Calculated properties

* Ba₂Co(BO₃)₂ [C2/m, no. 12]: r2SCAN+U volume of the conventional unit cell (Z = 2) 276.8 Å³
* cadmium tin arsenide [R-3m, no. 166]: DFT (PBEsol) volume of the conventional unit cell (hexagonal axes) 268.0 Å³, number of formula units Z 3